Compound & Space group & Case & experiment & Theory & Sommerfeld constant [mJ/(mol K²)] \\
\hline
Fe$_5$Ti$_4$Zr & P4/mmm & - & - & PBEsol+DMFT & 12.67 \\
CoRh2Se4 & Fd-3m & - & - & PBEsol+DMFT & 11.333 \\
AlC$_2$Cr$_2$Zr & P6$_3$/mmc & - & - & PBEsol+DMFT & 38.742 \\
HgV & P2$_1$/m & - & - & PBEsol+DMFT & 7.878 \\
AgNi$_3$SbSn$_2$ & Cm & - & - & PBEsol+DMFT & 9.177 \\
MoCoNi2 & Cmcm & - & - & PBEsol+DMFT & 13.260 \\
Cu$_3$Ti & Pm-3m & - & - & PBEsol+DMFT & 24.536 \\
CaP$_4$Pd$_2$ & I4/mmm & - & - & PBEsol+DMFT & 1.239 \\
AlB$_4$Fe$_3$ & Pmmm & - & - & PBEsol+DMFT & 51.648 \\
Al$_2$Ru$_3$Ta & P4/mmm & - & - & PBEsol+DMFT & 4.458 \\
Ba$_2$CuO$_3$ & Immm & - & - & PBEsol+DMFT & 1.986 \\
Ge$_2$Mo & P6$_2$22 & - & - & PBEsol+DMFT & 1.005 \\
MgRh$_2$Si & Fm-3m & - & - & PBEsol+DMFT & 2.544 \\
Cu$_3$Ga$_2$Ni & P-3m1 & - & - & PBEsol+DMFT & 11.052 \\
FeZn$_2$ & Cmcm & - & - & PBEsol+DMFT & 43.17 \\
S$_2$Se$_4$V$_2$W & P3m1 & shear strain of +4.5% between the [11-20] and [1-100] directions & - & PBEsol+DMFT & 27.657 \\
ZrWNbC3 & P3m1 & - & - & PBEsol+DMFT & 5.202 \\
NiPt & P3m1 & - & Pt0.5Ni0.5 (alloy, disordered fcc, Fm-3m): Sommerfeld coefficient = 12.81 mJ/(mol K²) (polycrystal, disordered, low-temperature specific heat) & PBEsol+DMFT & 19.060 \\
MgLaNiAl & Cmc21 & - & - & PBEsol+DMFT & 3.640 \\
CrCuGa$_2$Ir$_2$Ti$_2$ & P-4m2 & - & - & PBEsol+DMFT & 43.168 \\
Al$_2$Pt$_2$Rh & Cmmm & - & - & PBEsol+DMFT & 2.805 \\
RuTa$_5$ & P4/mmm & (110) face, 4.5 Å thick layer & - & PBEsol+DMFT & 15.432 \\
NbSe$_2$Te$_2$W & P3m1 & - & - & PBEsol+DMFT & 10.932 \\
FeNi$_2$Ta & P4/mmm & - & - & PBEsol+DMFT & 25.592 \\